First-principles data

Compound & Symmetry & Functional & Result \\
\hline
Pb2GdSbO6 & C2/m & DFT (r2SCAN) & shortest Sb–O bond length 1.98 Å; shortest Gd–O bond length 2.26 Å; shortest Pb–O bond length 2.55 Å \\
CaI2·6H2O & P321, trigonal & r2SCAN+rVV10 & theoretical minimum direct band gap 3.68 eV; theoretical band gap in the presence of spin-orbit coupling 3.59 eV \\